{"compound": "In1 S2 Sc1", "space_group": "R-3m, no. 166", "system": "Pm at the In position, at the chemical potential limit most favorable to the defect", "method": "r2SCAN with HSE06 band edges", "remark": "further charges may be stable", "formation energy (EF = Eg/2) [eV]": 1.29}